[DFT-PBEsol] RbLiO [Pnma]: static k value = 11
[DFT-r2SCAN] NaLiN6 [C2/m, No. 12]: V/N = 12 Å³/atom